First-principles data

[PET-OMat-S (machine-learned potential)] LuScAsTe (No. 160): elastic stiffness coefficient c44 = 51.07 GPa, ν_VRH = 0.256, polycrystalline P-wave velocity = 4.181 km s⁻¹, polycrystalline shear wave velocity = 2.395 km s⁻¹, θD^el = 273.6 K
[DFT (r2SCAN)] LiRuNiGa (No. 216): elastic stiffness coefficient c44 = 91.26 GPa, ν_VRH = 0.314, polycrystalline P-wave velocity = 5.567 km s⁻¹, polycrystalline shear wave velocity = 2.900 km s⁻¹, θD^el = 420.6 K
[PET-OMat-S (machine-learned potential)] Fe8PtNi (No. 156): elastic stiffness coefficient c44 = 41.39 GPa, ν_VRH = 0.310, polycrystalline P-wave velocity = 4.968 km s⁻¹, polycrystalline shear wave velocity = 2.607 km s⁻¹, θD^el = 383.7 K
[GFN1-xTB (tight binding)] B5PAs3Sb (No. 160): elastic stiffness coefficient c44 = 103.0 GPa, ν_VRH = 0.192, empirically estimated Vickers hardness = 17.72 GPa, polycrystalline P-wave velocity = 7.614 km s⁻¹, polycrystalline shear wave velocity = 4.701 km s⁻¹, θD^el = 648.4 K
[SevenNet-0+D3(BJ) (machine-learned potential)] ScInGaAlS6 (No. 146): elastic stiffness coefficient c44 = 23.44 GPa, ν_VRH = 0.323, polycrystalline P-wave velocity = 5.154 km s⁻¹, polycrystalline shear wave velocity = 2.636 km s⁻¹, θD^el = 327.7 K
[DFT (r2SCAN)] Na2BeGeCl6 (No. 146): elastic stiffness coefficient c44 = 7.89 GPa, maximum phonon frequency at Γ (simulation cell) = 709.5 cm⁻¹, ν_VRH = 0.306, polycrystalline P-wave velocity = 3.495 km s⁻¹, polycrystalline shear wave velocity = 1.847 km s⁻¹, θD^el = 210.3 K
[PET-OMat-S (machine-learned potential)] Sc2PtPd (No. 123): elastic stiffness coefficient c44 = 49.52 GPa, ν_VRH = 0.353, polycrystalline P-wave velocity = 4.422 km s⁻¹, polycrystalline shear wave velocity = 2.107 km s⁻¹, θD^el = 268.4 K
[PET-OMat-S (machine-learned potential)] In2AlP2As (No. 156): elastic stiffness coefficient c44 = 29.23 GPa, ν_VRH = 0.270, empirically estimated Vickers hardness = 5.029 GPa, polycrystalline P-wave velocity = 4.969 km s⁻¹, polycrystalline shear wave velocity = 2.788 km s⁻¹, θD^el = 314.2 K
[PET-OMat-S (machine-learned potential)] Rh4NiAl5 (P4/mmm): elastic stiffness coefficient c44 = 108.2 GPa, ν_VRH = 0.299, polycrystalline P-wave velocity = 6.239 km s⁻¹, polycrystalline shear wave velocity = 3.343 km s⁻¹, θD^el = 470.0 K
[BEEF-vdW] Al2RuCu (Fm-3m): elastic stiffness coefficient c44 = 102.5 GPa, directionally averaged bare plasma frequency = 6.311 eV, direction-averaged resistivity scaling figure of merit (ρ0λ) = 9.040 10⁻¹⁶ Ω m², ν_VRH = 0.349
[MACE-MPA-0 (machine-learned potential)] NaLiSn2Cl6 (No. 146): elastic stiffness coefficient c44 = 3.35 GPa, ν_VRH = 0.289, polycrystalline P-wave velocity = 2.101 km s⁻¹, polycrystalline shear wave velocity = 1.145 km s⁻¹, θD^el = 124.1 K
[GFN1-xTB (tight binding)] SnGe3Si6 (No. 160): elastic stiffness coefficient c44 = 30.90 GPa, ν_VRH = 0.319, empirically estimated Vickers hardness = 4.623 GPa, polycrystalline P-wave velocity = 5.682 km s⁻¹, polycrystalline shear wave velocity = 2.932 km s⁻¹, θD^el = 341.0 K
[MACE-MPA-0 (machine-learned potential)] Ti4CoPd (P4/mmm): elastic stiffness coefficient c44 = 67.44 GPa, ν_VRH = 0.367, polycrystalline P-wave velocity = 5.824 km s⁻¹, polycrystalline shear wave velocity = 2.669 km s⁻¹, θD^el = 361.2 K
[HSE06+D3(BJ)] MgPt3O8 (R-3m): elastic stiffness coefficient c44 = 14.42 GPa, ν_VRH = 0.266
[MACE-MPA-0 (machine-learned potential)] CaMg2Cu2 (No. 139): elastic stiffness coefficient c44 = 21.20 GPa, ν_VRH = 0.331, polycrystalline P-wave velocity = 4.342 km s⁻¹, polycrystalline shear wave velocity = 2.181 km s⁻¹, θD^el = 264.1 K
[PET-OMAD-S (machine-learned potential)] SrCuPb (No. 194) (remark: doubtful: it relaxed to a cell whose proportions differ from the given one's by over 8%): elastic stiffness coefficient c44 = 20.13 GPa, ν_VRH = 0.367, polycrystalline P-wave velocity = 2.588 km s⁻¹, polycrystalline shear wave velocity = 1.188 km s⁻¹, θD^el = 132.4 K
[SevenNet-0 (machine-learned potential)] Hf2ZrCu (P4/mmm): elastic stiffness coefficient c44 = 21.01 GPa, ν_VRH = 0.422, polycrystalline P-wave velocity = 3.754 km s⁻¹, polycrystalline shear wave velocity = 1.377 km s⁻¹, θD^el = 171.7 K
[DFT (PBEsol)] Rb2LiMnH6 (No. 164): elastic stiffness coefficient c44 = 5.18 GPa, largest atomic spin magnetic moment = 2.043 μ_B, magnetocrystalline anisotropy per atom (positive favours an easy axis over an easy plane) = -0.077 meV per atom, magnetocrystalline anisotropy energy per unit volume (positive values favor an easy axis) = -0.862 MJ/m³, ν_VRH = 0.246, polycrystalline P-wave velocity = 3.359 km s⁻¹
[PET-MAD-S 1.6 (machine-learned potential)] TlMgRhI6 (No. 149): elastic stiffness coefficient c44 = 6.16 GPa, ν_VRH = 0.300, polycrystalline P-wave velocity = 2.057 km s⁻¹, polycrystalline shear wave velocity = 1.100 km s⁻¹, θD^el = 107.8 K
[PET-MAD-S 1.6 (machine-learned potential)] La2GaAl2Sn (No. 187): elastic stiffness coefficient c44 = 42.51 GPa, ν_VRH = 0.278, polycrystalline P-wave velocity = 4.555 km s⁻¹, polycrystalline shear wave velocity = 2.528 km s⁻¹, θD^el = 284.4 K
[PET-OMat-S (machine-learned potential)] Ti3Co4Pt (No. 166): elastic stiffness coefficient c44 = 52.84 GPa, ν_VRH = 0.362, polycrystalline P-wave velocity = 5.287 km s⁻¹, polycrystalline shear wave velocity = 2.460 km s⁻¹, θD^el = 351.4 K